| compound | symmetry | functional | result |
|---|---|---|---|
| Ta₂Te₂Se | C2/m | r2SCAN+D3(BJ) | unit cell volume (20 atoms) 494.0 Å³; volume per atom 24.70 Å³ |
| Cu₃Au₂ | Immm | r²SCAN | unit cell volume 140.6 Å³; number of formula units Z 2; volume per atom 14.06 Å³ |
| LaWN3 | Cmcm | r²SCAN | volume of the conventional unit cell 338.4 Å³; number of formula units Z 4; volume per atom 16.92 Å³ |
| Ca₂HfFeO₆ | Fm3̄m | rMS-RPBEl | volume of the conventional unit cell (40 atoms) 475.4 Å³ |
| KTl₃Zn₂B₄O₁₀ | P1̄ | r²SCAN | volume of the unit cell (Z = 2) 611.2 Å³ |
| K6MnS4 | P63mc | r²SCAN | cell volume V (Z = 2) 645.7 Å³ |
| AgHg₂GaSe₄ | I4̄2m | PET-OMat-S+D3(BJ) (machine-learned potential) | volume of the conventional unit cell (Z = 2) 432.8 Å³ |
| 1T-niobium ditelluride | P3̄m1 | rVV10 | volume of the unit cell (3 atoms) 83.82 Å³; volume per atom 27.94 Å³ |
| Fe₂Co | I4/mmm | HISS | unit cell volume (Z = 2) 72.06 Å³; volume per atom 12.01 Å³ |
| cadmium hafnate | C2/m | PBE | unit cell volume 282.9 Å³; number of formula units Z 4; volume per atom 14.15 Å³ |
| Cu₂La₂Sb₂N | I4/mmm | PET-OMAD-S (machine-learned potential) | unit cell volume (14 atoms) 304.0 Å³; volume per atom 21.71 Å³ |
| HfGeTa₂O₈ | Pmm2 | r2SCAN+rVV10 | unit-cell volume (Z = 1) 137.4 Å³; volume per atom 11.45 Å³ |
| LaCuSnTe | P4/nmm | PBEsol | unit cell volume (8 atoms) 193.4 Å³ |
| BePtBr₆ | P1 | r²SCAN | unit cell volume (16 atoms) 482.1 Å³ |
| UAg₂Si₂ | P4/nmm | PBEsol | cell volume V 181.1 Å³; number of formula units Z 2; volume per atom 18.11 Å³ |
| NiVO₄ | Cmcm | r²SCAN | conventional cell volume (Z = 4) 263.3 Å³ |